DFT results

Ba6BiP3 [P2_1/m] was studied in r²SCAN + spin-orbit coupling (remark: The undoped crystal's own electrons and holes change the coefficient by 10 μV/K or more up to 10¹⁸ per cm³ at 600 K and up to 10¹⁹ at 900 K, and the second set's often at heavier doping and lower temperature too. Those values hang on the gap, and on giving electrons and holes the same relaxation time. r2SCAN usually makes a gap too narrow. HSE06 gives these bands a gap of 0.78 eV), where its undoped Seebeck coefficient (best conducting, 300 K) equals 288 μV/K, its undoped Seebeck coefficient (best conducting, 600 K) equals 288 μV/K, its undoped Seebeck coefficient (best conducting, 900 K) equals 242 μV/K, its undoped Seebeck coefficient (second, 300 K) equals -639 μV/K, its undoped Seebeck coefficient (second, 600 K) equals -415 μV/K and its undoped Seebeck coefficient (second, 900 K) equals -345 μV/K.

Within r²SCAN+rVV10, KAg3S2 [Fd-3m] is found to have a magnetic moment of 0.00 μB per atom.

The (111) surface of VSi2 [Ccce] was studied in r2SCAN meta-GGA, where its surface energy equals 2.16 J/m².

Within vdW-DF3-opt2, C substituting for N in Hf2GeN [P63/mmc] (1 in 8) is found to have a density of states within about 0.4 eV of the Fermi level of 0.373 states/eV per atom.

Nb2Mn3Ru [P6_3/mmc] was studied in r²SCAN + spin-orbit coupling, where its magnetic anisotropy constant equals 0.25 MJ/m³ and its magnetic anisotropy energy equals 0.047 meV per magnetic atom.

Within HSE06 hybrid DFT, B on the Ga site next to B on the Ga site in wurtzite GaN is found to have a binding energy (positive if they attract) (Fermi level at the valence band's top) of 0.57 eV, a binding energy (positive if they attract) (Fermi level at mid-gap) of -0.26 eV, a binding energy (positive if they attract) (Fermi level at the conduction band's bottom) of -0.26 eV and a binding energy (positive if they attract) (between neutral defects) of -0.26 eV.

BaCu5As3 [Cmcm] was studied in r2SCAN meta-GGA, where its interband ε2 (0.5 eV) equals 39, its interband ε2 (0.75 eV) equals 31, its interband ε2 (1 eV) equals 17, its interband ε2 (1.25 eV) equals 12, its interband ε2 (1.5 eV) equals 7.6 and its interband ε2 (2 eV) equals 10.

Within r2SCAN meta-GGA, Y2Pt5Cu5 [Pmmm] is found to have a states at Fermi level with spin-orbit coupling of 0.34 per eV per atom and a cohesive energy with spin-orbit coupling of 5.07 eV/atom.

Within r2SCAN meta-GGA, EuAl4 [I4/mmm] is found to have a colour CIELAB (L*) of 81, a colour CIELAB (a*) of 2, a colour CIELAB (b*) of -3 and a colour CIELAB (C*) of 4.

Within r²SCAN+rVV10, CsCl-type TlBr [Pm-3m] is found to have a mean Bader charge (Tl) of 0.67 e and a mean Bader charge (Br) of -0.67 e.

Within r2SCAN meta-GGA, CaAg5Si [P4/mmm] is found to have a formation energy of 0.05 eV per atom.

Within r²SCAN+U+rVV10 and HSE06, Fe(H2PO4)2·2H2O [P2_1/c] is found to have a highest polar longitudinal frequency of 3411 cm-1.

Within r2SCAN meta-GGA, TiAgIn2 [P4/mmm] is found to have a unscreened plasma energy of free electrons of 3.23 eV, a least unscreened plasma energy over polarisations of 3.16 eV, a lowest plasmon of 12.64 eV, a sunlight absorbed by an opaque piece of 45 %, a daylight through a 10 nm film of 18 % and a width of hyperbolic range of 0.00 eV.

Within r2SCAN meta-GGA, V4ZnAlN2 [P-6m2] (remark: metallic, and in good metals electrons carry most of the heat) is found to have an electronic thermal conductivity by Wiedemann Franz at 300 K of 21 W/(m K), a bulk over shear modulus of 1.36, a longitudinal sound speed of 7.67 km/s, a transverse sound speed of 4.67 km/s, a mean sound speed of 5.16 km/s, a Debye temperature of 677 K and a minimum lattice thermal conductivity of 1.8 W/(m K).

Within r²SCAN with HSE06's shift, a-(HfO2)0.78(BaO)0.11(SiO2)0.11 (remark: a learned potential made the glass) is found to have a calculated Tauc gap of 5.638 eV and a refractive index at 633 nm of 1.964.

Within r2SCAN meta-GGA, Ca2RhPt3Si4 [P-4m2] is found to have a mean Bader basin volume (Ca) of 12.6 Å³, a mean Bader basin volume (Rh) of 19.5 Å³, a mean Bader basin volume (Pt) of 25.2 Å³ and a mean Bader basin volume (Si) of 12.5 Å³.

Within r2SCAN meta-GGA, Zr3Au4Ge2 [P-62m] is found to have a states at Fermi level with spin-orbit coupling of 0.39 per eV per atom.

Within r2SCAN meta-GGA, the 119Sn Mössbauer spectrum of Pd5AuSn3 [P6_3/mcm] is found to have an isomer shift against CaSnO3 or SnO2 (Sn) of 1.58 mm/s, a quadrupole splitting (Sn) of -0.90 mm/s, a field gradient Vzz (Sn) of 10.7 ×10²¹ V/m² and a field gradient's asymmetry (Sn) of 0.24.

Y3Ge2 [R-3m] was studied in rVV10, where its density of states within about 0.2 eV of the Fermi level equals 1.274 states/eV per atom, its elastic constant C11 equals 42.09 GPa, its elastic constant C12 equals 30.13 GPa, its elastic constant C13 equals 34.91 GPa, its elastic constant C33 equals 60.02 GPa and its elastic constant C44 equals 5.16 GPa.

SrZnOTe [Cmc2_1] was studied in r²SCAN + spin-orbit coupling, where its valence spin splitting equals 9 meV, its valence spin splitting coefficient α equals 0.44 eV Å, its conduction spin splitting equals 0.00 meV and its conduction spin splitting coefficient α equals 0.21 eV Å.

A pair of Ag_Sn and Sn_Ag antisite defects in Ag6AuSn2 [C2/c] (charge: 0) was studied in r2SCAN meta-GGA, where its energy to exchange two nearby atoms equals -0.05 eV.

CsMg2Cd2As3 [P4mm] was studied in M05-2X, where its calculated band gap equals 3.74 eV.

La3Pt2Ga3 [P-62m] was studied in r2SCAN meta-GGA, where its volume equals 24.1 Å³ per atom.

Within r2SCAN meta-GGA, SrCo2Sn8 [Cccm] is found to have a states at the Fermi level of 0.45 per eV per atom.